Simulation summary

| Formula | Symmetry | Functional | Unit-cell volume (Z = 1) [Å³] |
|---|---|---|---|
| Mg6Ir2Ag | P-3m1, no. 164 | SCAN+rVV10 | 148.7 |